Simulation summary

Hf2CrZn (P4/mmm), on the lattice of Ti2CrZn by r2SCAN -> K0 237 GPa
hexagonal V3MnB8 (P6/mmm), double counting: fixed, bands: r2scan, kelvin: 600 by r2SCAN+DMFT at 600 K with a fixed double counting, paramagnetic -> calculated paramagnetic-phase band gap from dynamical mean-field theory 0.0 eV, long-lived local magnetic moment (DMFT) 1.06 μB, DMFT instantaneous local magnetic moment 2.17 μB
Hf2PtNiSi2 (R3m), (11-20) surface, 10.4 Å film by r2SCAN+rVV10 (remark: doubtful: the gap is so narrow that the bands may be crossed or inverted) -> calculated smallest direct gap 0.176 eV
orthorhombic CoRhPt4 (Cmmm), superlattice with a 1 + 1 repeat by PET-OMat-S (machine-learned potential) -> GH 86.30 GPa, E_Hill 227.9 GPa, polycrystalline Poisson's ratio ν (Hill average) 0.320, polycrystalline longitudinal sound velocity 4.287 km/s, polycrystalline transverse sound velocity 2.205 km/s, Debye temperature from elastic constants 300.2 K
YOF(0001)/Bi4O7(010) junction by r2SCAN+rVV10 -> work per unit area to separate the interface into two free surfaces 0.29 J/m², shortest interatomic distance across the interface 2.98 Å, interfacial dipole 0.14 eV
TaCoGa (P-6m2) by r2SCAN -> plasma energy ħω_p 4.56 eV, RMS Fermi velocity 4.54 ×10⁵ m/s, resistivity–mean free path product (ρλ) 11.2 ×10⁻¹⁶ Ω m², smallest principal plasma frequency 3.86 eV, largest principal plasma frequency 5.70 eV, figure of merit ρλ along the optimal transport axis 6.81 ×10⁻¹⁶ Ω m²
monoclinic Ag2CuIn2 (C2/m), ε_biax = +3% in the (010) plane by r2SCAN -> density of states within about 0.2 eV of the Fermi energy 0.297 states/eV per atom, E_strain 10.66 meV atom⁻¹, average in-plane stress (σxx + σyy)/2 (tensile > 0) 2.812 GPa
hexagonal ScAgGe (P-62m) by r2SCAN with spin–orbit coupling (remark: The undoped crystal's own electrons and holes change the coefficient by 10 μV/K or more up to 10²⁰ per cm³ at 300 K, up to 10²¹ at 600 K and up to 10²¹ at 900 K, and the second set's often at heavier doping and lower temperature too. Those values, of which some even have their sign reversed, hang on the overlap, and on giving electrons and holes the same relaxation time. r2SCAN can close a real gap. HSE06 gives these bands no gap) -> intrinsic a-axis thermopower at 300 K -8 μV/K, intrinsic a-axis thermopower at 600 K 15 μV/K, intrinsic a-axis thermopower at 900 K 29 μV/K, undoped thermopower at 300 K with ∇T along c -20 μV/K, undoped thermopower at 600 K with ∇T along c -13 μV/K, undoped thermopower at 900 K with ∇T along c 1 μV/K